Calculated properties

seifertite (SiO2) in Pbcn by PBEsol => unit cell volume 92.50 Å³, number of atoms in the cell 12, volume per atom 7.708 Å³
Ca4U2O9 in P-3c1 by r²SCAN => unit cell volume 446.1 Å³, number of atoms in the cell 30, volume per atom 14.87 Å³